With r²SCAN+U, we obtain for RaFeOsO6 (P312) a total spin moment per formula unit of 0.00 μB.